First-principles data

| crystal | space group | theory | remark | result |
|---|---|---|---|---|
| Mo3S5Se3W | #6 | PET-OMat-S+D3(BJ) (machine-learned potential) | - | cell volume (12 atoms) 220.2 Å³ |
| HfLaO6P | #149 | hybrid DFT (HSE06) | - | unit cell volume 112.8 Å³; number of formula units Z 1; volume per atom 12.53 Å³ |
| CoNi3Pd2 | #10 | HISS | doubtful: the cell isn't fully relaxed | unit-cell volume 79.88 Å³; number of formula units Z 1; volume per atom 13.31 Å³ |
| BN (boron nitride) | #187 | DFT (LDA) | - | volume of the conventional unit cell (4 atoms) 34.00 Å³; volume per atom 8.500 Å³ |